1. Cu(C₄H₄N₂)(SCN) in P2₁, monoclinic, point defect Si_N, site 2a at 0.23 0.88 0.29, in equilibrium with the phases into which the crystal would decompose: r²SCAN+rVV10 with HSE06 band edges E_f(q = -1, EF = E_VBM) 5.00 eV
2. Lu₃Cu₄Ge₄ in Immm, orthorhombic: DFT (r2SCAN) Drude plasma energy ħΩ_p 3.30 eV, root mean square (RMS) electron velocity on the Fermi surface 6.28 ×10⁵ m/s, figure of merit ρ0λ 30.1 ×10⁻¹⁶ Ω m², minimum plasma energy ħω_p 2.63 eV, largest principal value of ωp 4.04 eV, figure of merit ρλ along the optimal transport axis 22.0 ×10⁻¹⁶ Ω m²
3. PtCuAu6 in P4/mmm: DFT (r2SCAN) real dielectric function ε1(633 nm) -8.7, imaginary dielectric function ε2(633 nm) 11
4. ThRh2B2C in I4/mmm: DFT (r2SCAN) Drude plasma energy ħΩ_p 4.29 eV, root mean square (RMS) electron velocity on the Fermi surface 7.22 ×10⁵ m/s, figure of merit ρ0λ 19.8 ×10⁻¹⁶ Ω m², minimum plasma energy ħω_p 3.99 eV, largest principal value of ωp 4.83 eV, figure of merit ρλ along the optimal transport axis 15.6 ×10⁻¹⁶ Ω m²
5. Mg₈InGa₂ in P-1, triclinic: DFT (r2SCAN) K0 46 GPa
6. MgIrGa in I4mm, tetragonal, +2% biaxial strain in the (001) plane: PET-OMat-S (machine-learned potential) lowest zone-center optical phonon frequency (negative if imaginary) 147.6 cm⁻¹
7. Fe2IrCu in Cmmm, 193Ir Mössbauer spectrum: DFT (r2SCAN) δ(Ir) relative to metallic Ir 0.90 mm/s
8. YMg4Ag5 in P4/mmm: DFT (r2SCAN) electric field gradient Vzz at Y -4.01 ×10²¹ V/m², Y-site field-gradient asymmetry parameter 0.00
9. AuAsS in P21/m: HSE06+D3 ΔHf 0.03 eV/atom
10. Ca₄Mg₃ in R-3, rhombohedral, (10-10) surface, 8.6 Å film: DFT (LDA) calculated band gap Eg 0.00 eV
11. CuZnGa3 in C2/m: DFT (r2SCAN) Cu-3d N(EF) per eV per Cu atom 0.10, Zn-3d N(EF) per eV per Zn atom 0.010, Ga-4s N(EF) per eV per Ga atom 0.093, Ga-4p N(EF) per eV per Ga atom 0.32
12. NaP₇ in I4₁/acd, tetragonal: DFT (r2SCAN) ΔE(VB1–VB2) 0.00 eV
13. Pt₁₃Cu₃ in Amm2, orthorhombic: DFT (r2SCAN) Drude plasma energy ħΩ_p 4.62 eV, root mean square (RMS) electron velocity on the Fermi surface 3.15 ×10⁵ m/s, figure of merit ρ0λ 8.44 ×10⁻¹⁶ Ω m², minimum plasma energy ħω_p 4.53 eV, largest principal value of ωp 4.79 eV, figure of merit ρλ along the optimal transport axis 8.32 ×10⁻¹⁶ Ω m²
14. In₃SbSe₂ in I4/mmm, tetragonal: HISS (remark: doubtful) D(E) averaged from about 0.4 eV below to about 0.4 eV above EF 0.230 states/eV per atom
15. Ca2ScSbO6 in P21/c, Fe on Sc's site: hybrid DFT (HSE06) ε(+2/+1) − Ev 0.52 eV, Ec − ε(+2/+1) 5.26 eV, ε(+1/0) − Ev 0.57 eV, Ec − ε(+1/0) 5.21 eV, ε(0/−1) − Ev 3.50 eV, Ec − ε(0/−1) 2.28 eV
16. rhombohedral BaTiO3 in R3m, interstitial Ba: hybrid DFT (HSE06) E_ZPL (hole capture, initial charge +1) 3.39 eV, structural relaxation energy after a defect of charge +1 captures a hole 0.93 eV, mean phonon energy ħω for hole capture at q = +1 79 meV, lower bound on the electron–phonon coupling strength (Huang–Rhys S) for hole capture at defect charge +1 11.7, classical hole capture barrier (q = +1) 1.63 eV, luminescence band maximum for radiative capture of a hole by the defect with charge +1 2.46 eV
17. 4H-zinc(II) selenide, mobile holes (h⁺): r²SCAN with spin–orbit coupling (S²σ/τ)_max at T = 300 K 6.0 ×10¹⁰ W/(m K² s), (S²σ/τ)_max at T = 600 K 14 ×10¹⁰ W/(m K² s)
18. InSbS₃ in C2/m, monoclinic: HSE06+D3(BJ) calculated smallest direct gap 1.909 eV
19. MgMnSe₂ in Pna2₁, orthorhombic: r²SCAN+rVV10 shifted to the HSE06 gap long-wavelength refractive index 2.23, electronic part of the relative permittivity (εel) 4.97, RI at 589 nm 2.35, long-wavelength Δn 0.027, birefringence (λ = 589 nm) 0.036, Abbe number 14
20. AlGaAs₂(100) [zincblende (110)] on BaCu₄S₃(011): r²SCAN+rVV10 work per unit area to separate the interface into two free surfaces 1.05 J/m², minimum distance across the interface d_min 2.24 Å, interfacial dipole 0.234 eV
21. K₆CoSe₄ in P6₃mc, hexagonal: DFT (r2SCAN) ΔHf -1.17 eV/atom
22. gamma-tellurium dioxide, (1 0 0) surface, 8.6 Å film: SG4 surface ionization potential 6.48 eV
23. MoSBr in F-43m, holes: HSE06 with spin–orbit coupling (remark: The holes are so heavy that they may hop rather than move in bands, which the calculation assumes) thermopower at 900 K for a doping level of 1e+18 cm⁻³ 819 uV/K, thermopower at 900 K for a doping level of 1e+19 cm⁻³ 638 uV/K, thermopower at 900 K for a doping level of 1e+20 cm⁻³ 440 uV/K, thermopower at 900 K for a doping level of 1e+21 cm⁻³ 242 uV/K
24. P63/mmc TiSe(10-10) on Pnma NiSi(001): r²SCAN+rVV10 work per unit area to separate the interface into two free surfaces 1.73 J/m², minimum distance across the interface d_min 2.39 Å, work function difference (TiSe minus NiSi) -0.63 eV
25. Sr2Ca2CuCo3O12 in Pm: r²SCAN+U net magnetization 0.41 T, Fermi-level spin polarization 18 %
26. Mg₂Co₃O₈ in P6₃mc, hexagonal: r²SCAN+U and HSE06 maximum longitudinal piezoelectric coefficient e33* 0.24 C m⁻², maximum longitudinal piezoelectric coefficient d33* 1.7 pC/N, largest piezoelectric shear constant d 4.2 pC/N, hydrostatic d coefficient magnitude 0.3 pC/N, maximum longitudinal g coefficient 21.7 mV m/N, maximum thickness-mode electromechanical coupling coefficient k_t² 0.2 %
27. orthorhombic AIS, point defect Sᵢ, in the growth that favours it most: r²SCAN with HSE06 band edges E_f(q = +1, EF = E_VBM) 0.84 eV, E_f(q = 0, EF = E_VBM) 1.29 eV, E_f(q = -1, EF = E_VBM) 3.40 eV, E_f(q = -2, EF = E_VBM) 4.80 eV
28. Sn₃As₄ in P-43m, cubic, at 600 K: r²SCAN+rVV10 phononic part of the thermal conductivity 4.4 W/m·K, lattice thermal conductivity without isotope scattering 4.5 W/m·K, phonon thermal conductivity for a grain size of 100 nm 3.0 W/m·K, lattice thermal diffusivity 3.0 mm²/s, constant-volume heat capacity 1.49 MJ/(m³ K), heat-capacity-weighted mean anharmonic linewidth relative to frequency (%) 1.2
29. Pnma PtSi(101) on R-3m Sb2Te3(0001): r²SCAN+rVV10 minimum distance across the interface d_min 2.68 Å, interfacial dipole 0.65 eV
30. CsVP₂S₇ in C2, monoclinic, at 300 K: DFT (r2SCAN) κL along a 1.1 W/m·K, lattice thermal conductivity along [010] 0.66 W/m·K, lattice thermal conductivity κl in the c direction 0.23 W/m·K
31. Mg₃CuAl₃Si₂ in P-62m, hexagonal: DFT (r2SCAN) K0 83 GPa
32. Co₄InO₈ in Cm, monoclinic: hybrid DFT (HSE06) largest magnitude of the magnetisation integrated over one Co-centred atomic sphere 1.26 μ_B, largest magnitude of the magnetisation integrated over one O-centred atomic sphere 0.11 μ_B